crystal	space group	theory	remark	result
Pb3Ru5	Cmmm	GGA-PBEsol	-	unit cell volume 266.8 Å³; number of atoms in the cell 16
beta-VO(PO4)	Pnma	HSE	-	unit cell volume 352.0 Å³; number of atoms in the cell 28; volume per atom 12.57 Å³
Ge2Si5C	P3m1	MACE-MPA-0 (machine-learned potential)	-	cell volume V (8 atoms) 148.2 Å³; volume per atom 18.52 Å³
Mg7Ag16PoO32	I-4	GGA-PBEsol	-	volume of the conventional unit cell (112 atoms) 1290 Å³; volume per atom 11.52 Å³
GdRb3O3	C2/m	r2SCAN+rVV10	-	cell volume V (Z = 4) 658.6 Å³
lillianite (Bi2Pb3S6)	-	LAK	it relaxed far from the starting structure	cell volume (Z = 4) 1235 Å³
SnRbAs	P3m1	vdW-DF	-	volume of the unit cell (Z = 1) 110.7 Å³; volume per atom 36.89 Å³
IrO3	Cmcm	HSE06+D3	-	unit-cell volume (16 atoms) 194.9 Å³
Ta2EuS6	P21/c	r²SCAN	-	unit cell volume (Z = 4) 825.8 Å³; volume per atom 22.94 Å³
PtCs2F6	P-3m1	r2SCAN+rVV10	-	volume of the unit cell (9 atoms) 161.5 Å³
Al3NSO6	R3m	r²SCAN	-	unit cell volume (hexagonal axes) 335.6 Å³; number of formula units Z 3
rutile (TiO2)	-	GGA-PBE	-	volume of the conventional unit cell 64.00 Å³; number of formula units Z 2
Al2MgS4	I-4	HSE	-	volume of the unit cell 309.9 Å³; number of formula units Z 2
CuScS2	R-3m	PET-OMAD-S (machine-learned potential)	-	unit cell volume (hexagonal axes, Z = 3) 253.0 Å³; volume per atom 21.08 Å³
Al2Co3Zr	P4/mmm	DFT-LDA	-	unit cell volume 73.76 Å³; number of formula units Z 1
CuAg4Si	P4/mmm	PET-OMat-S (machine-learned potential)	-	unit cell volume (6 atoms) 110.7 Å³
InGaAsBi	P3m1	r²SCAN	-	volume of the unit cell (Z = 1) 120.7 Å³; volume per atom 30.17 Å³
Ga2CuInO4	P-6m2	SevenNet-0 (machine-learned potential)	-	unit-cell volume 101.2 Å³; number of atoms in the cell 8
SnCu4As4	P-43m	r²SCAN	-	volume of the unit cell (Z = 1) 184.4 Å³
CdCaS2O8	Amm2	SevenNet-l3i5 (machine-learned potential)	-	cell volume V 312.6 Å³; number of atoms in the cell 24
Ti2IrPtGe2	P-4m2	r²SCAN	-	unit cell volume 104.6 Å³; number of atoms in the cell 6
FePrGe3	I4mm	r²SCAN	-	conventional cell volume 188.8 Å³; number of formula units Z 2
PdCuTe3	C2/m	r2SCAN+rVV10	-	cell volume 482.8 Å³; number of formula units Z 4
ZnBa2Cl6	P21	r²SCAN	-	volume of the conventional unit cell 505.8 Å³; number of formula units Z 2